First-principles data

Calculations on Pd<sub>7</sub>LaAs<sub>2</sub> (space group I4/mmm) with r2SCAN meta-GGA yield a mean imaginary part of the interband dielectric function from 800 to 2500 nm of 23.